Within G0W0 from r²SCAN, before the exciton, orthorhombic MgGeN2 (Pna21) is found to have a calculated G0W0 band gap without excitonic effects of 4.67 eV.